Calculated properties

1. orthorhombic GaCo<sub>4</sub>La (No. 65): DFT-r2SCAN conventional cell volume 186.4 Å³, number of formula units Z 2, volume per atom 15.53 Å³
2. Zr2Nb3Si3 (P63/mcm): DFT-r2SCAN unit cell volume 278.2 Å³, number of formula units Z 2
3. rock-salt TaC (Fm-3m): rev-vdW-DF2 cell volume V 89.06 Å³, number of formula units Z 4
4. zinc-blende GaP (F-43m): DFT-PBE unit cell volume 166.7 Å³, number of formula units Z 4
5. arsenopyrite (iron arsenic sulfide): DFT-r2SCAN cell volume V 170.6 Å³, number of formula units Z 4
6. rhombohedral Co<sub>3</sub>RuSi<sub>4</sub> (No. 146): SevenNet-0 (machine-learned potential) unit cell volume (hexagonal axes, 24 atoms) 275.0 Å³
7. orthorhombic Al<sub>2</sub>RhLa (No. 63): MACE-MPA-0 (machine-learned potential) unit cell volume 331.7 Å³, number of formula units Z 4
8. Li2(BH4)(NH2) (R-3): DFT-r2SCAN unit cell volume (hexagonal axes, Z = 18) 1589 Å³
9. Ba2ScHfO6 (Fm-3m): DFT-r2SCAN unit cell volume 585.2 Å³, number of formula units Z 4
10. Zn4SeSTe2 (Ama2, #40): DFT-PBEsol volume of the unit cell 773.8 Å³, number of formula units Z 4
11. Sr2Sc2Sn2O (I4/mmm): r2SCAN+rVV10 unit cell volume 349.0 Å³, number of atoms in the cell 14
12. monoclinic AlGa<sub>4</sub>In<sub>3</sub>As<sub>8</sub> (No. 6): DFT-r2SCAN volume of the unit cell 397.5 Å³, number of atoms in the cell 16, volume per atom 24.84 Å³
13. trigonal ZnPbSeTe (No. 156): PET-MAD-S 1.6 (machine-learned potential) unit cell volume 135.4 Å³, number of formula units Z 1
14. orthorhombic lanthanum monogermanide (No. 63): DFT-PBEsol unit cell volume (8 atoms) 227.2 Å³
15. trigonal Cd<sub>2</sub>Au<sub>2</sub>Ca<sub>3</sub>Sb<sub>4</sub> (No. 164): DFT-r2SCAN unit cell volume (11 atoms) 298.8 Å³
16. Ba2OsInO6 (Fm-3m): DFT-r2SCAN (remark: not the ground state) unit-cell volume (Z = 4) 558.8 Å³, volume per atom 13.97 Å³
17. monoclinic Al<sub>2</sub>BeSiO<sub>6</sub> (No. 5): r2SCAN+rVV10 unit cell volume 340.0 Å³, number of atoms in the cell 40
18. rhombohedral H<sub>2</sub>TaNbO<sub>6</sub> (No. 148): WC unit cell volume (hexagonal axes) 266.8 Å³, number of formula units Z 3
19. tetragonal Hf<sub>2</sub>GeSi<sub>2</sub> (No. 127): DFT-r2SCAN volume of the conventional unit cell (Z = 2) 170.9 Å³
20. orthorhombic TiWO<sub>4</sub> (No. 47): DFT-PBE conventional cell volume 133.1 Å³, number of atoms in the cell 12
21. CaLaPd2As2 (P-3m1): SevenNet-0 (machine-learned potential) unit cell volume (6 atoms) 133.0 Å³
22. monoclinic MgVO<sub>5</sub>P (No. 15): DFT-r2SCAN unit cell volume (Z = 4) 350.1 Å³
23. orthorhombic CuCo<sub>2</sub>Ti<sub>2</sub> (No. 71): HSE12s unit cell volume 131.7 Å³, number of formula units Z 2
24. cubic spinel ZnGa<sub>2</sub>O<sub>4</sub>: DFT-PBE unit cell volume 606.3 Å³, number of formula units Z 8, volume per atom 10.83 Å³
25. rhombohedral GST124 (No. 160): rev-vdW-DF2 unit cell volume (hexagonal axes, 21 atoms) 655.3 Å³, volume per atom 31.21 Å³
26. monoclinic Ge<sub>3</sub>SiO<sub>8</sub> (No. 10): DFT-PBE volume of the unit cell 112.2 Å³, number of formula units Z 1
27. orthorhombic TiSnBa<sub>2</sub>O<sub>6</sub> (No. 38): revPBE cell volume (Z = 2) 292.4 Å³
28. cubic Ag<sub>3</sub>Pt (No. 221): DFT-r2SCAN cell volume (Z = 1) 66.49 Å³
29. SrCaAs2 (P-6m2): HISS cell volume V 114.9 Å³, number of formula units Z 1, volume per atom 28.72 Å³
30. tetragonal PdNb<sub>2</sub>Si<sub>2</sub> (No. 127): DFT-PBEsol unit-cell volume (Z = 2) 149.1 Å³
31. cesium silver bismuth chloride double perovskite (No. 225): CHGNet 0.3.0+D3(BJ) (machine-learned potential) unit cell volume (Z = 4) 1249 Å³, volume per atom 31.22 Å³
32. orthorhombic CdPb<sub>3</sub>TeS<sub>3</sub> (No. 47): DFT-HSE06 conventional cell volume 218.4 Å³, number of formula units Z 1